Within DFT-r2SCAN, tetragonal Ta$_2$VB$_2$ (P4/mbm) is found to have a unit-cell volume of 116.3 Å³ and a number of formula units Z of 2. rhombohedral ordered ZnSe$_{0.5}$Te$_{0.5}$ (R$\bar{3}$m) was studied in DFT (LDA), where its unit-cell volume (hexagonal axes, 24 atoms) equals 482.2 Å³ and its volume per atom equals 20.09 Å³. BaCaLaNbO6 (Cm) was studied in DFT-r2SCAN, where its unit-cell volume equals 303.9 Å³ and its number of atoms in the cell equals 20. monoclinic NbWS$_2$Se$_2$ (Cm) was studied in PBE+D3(BJ), where its unit-cell volume equals 228.8 Å³ and its number of formula units Z equals 2. monoclinic Sc$_2$O$_2$Te (P2$_1$/m) was studied in r2SCAN+rVV10, where its unit-cell volume (10 atoms) equals 169.0 Å³. Within DFT-PBE, rock-salt aluminum monophosphide (Fm$\bar{3}$m) is found to have a unit-cell volume (8 atoms) of 130.3 Å³. monoclinic dysprosium trichloride (DyCl$_3$) (C2/m) was studied in r2SCAN+rVV10, where its unit-cell volume equals 476.6 Å³ and its number of formula units Z equals 4. Within DFT-PBEsol, orthorhombic Mn$_4$NiZn$_5$ (Cmmm) is found to have a unit-cell volume (Z = 2) of 248.0 Å³. Within DFT-PBEsol, trigonal TiNiAl$_2$ (P3m1) is found to have a unit-cell volume of 57.18 Å³ and a number of atoms in the cell of 4. Within DFT-HSE06, zircon gadolinium orthovanadate is found to have a unit-cell volume (24 atoms) of 329.9 Å³. Within r2SCAN+U, monoclinic CaV$_2$O$_4$ (P2$_1$/c) is found to have a unit-cell volume of 296.5 Å³ and a number of formula units Z of 4. Within rev-vdW-DF2, tetragonal CdSnO$_2$ (P4/nmm) is found to have a unit-cell volume (8 atoms) of 131.5 Å³. rubidium potassium sodium sulfide (RbK3Na4S4) (I4mm) was studied in DFT-PBEsol, where its unit-cell volume equals 620.0 Å³, its number of formula units Z equals 2 and its volume per atom equals 25.84 Å³. TaCu (Pm-3m) was studied in EAM (force field), where its unit-cell volume (2 atoms) equals 29.08 Å³ and its volume per atom equals 14.54 Å³. Within GFN1-xTB (tight binding), monoclinic TiSnPt$_2$S$_8$ (C2/m) is found to have a unit-cell volume of 456.5 Å³ and a number of atoms in the cell of 24. Within PET-OMat-S+D3(BJ) (machine-learned potential), NaSnAs (P63mc) is found to have a unit-cell volume of 158.4 Å³ and a number of atoms in the cell of 6. hexagonal Sc$_2$Co$_{12}$P$_7$ (P$\bar{6}$) was studied in DFT-PBE, where its unit-cell volume equals 242.3 Å³ and its number of formula units Z equals 1. CaNi2TeO6 (R3) was studied in r2SCAN+U, where its unit-cell volume (hexagonal axes, Z = 3) equals 343.8 Å³ and its volume per atom equals 11.46 Å³. VCrAs2 (Pnnm) was studied in DFT-r2SCAN, where its unit-cell volume equals 131.9 Å³, its number of formula units Z equals 2 and its volume per atom equals 16.49 Å³. orthorhombic NbW$_2$Mo (Pmmm) was studied in DFT-r2SCAN, where its unit-cell volume (Z = 1) equals 65.07 Å³. trigonal GaAs$_5$Se$_6$Te$_3$ (P3m1) was studied in r2SCAN+D3(BJ), where its unit-cell volume equals 363.9 Å³, its number of atoms in the cell equals 15 and its volume per atom equals 24.26 Å³. CuGaSe2 (Ibam) was studied in rev-vdW-DF2, where its unit-cell volume (16 atoms) equals 349.3 Å³. hexagonal GdPd$_2$Ga$_3$ (P6/mmm) was studied in DFT-HSE06, where its unit-cell volume (6 atoms) equals 105.6 Å³. ScLiSSe (R3m) was studied in DFT (LDA), where its unit-cell volume (hexagonal axes) equals 240.4 Å³ and its number of atoms in the cell equals 12.